GeH3Br (Cmc21); rev-vdW-DF2; magnetization M 0.00 μB per atom
ScPSO7 (P1); DFT (r2SCAN); magnetization M 0.00 μB per atom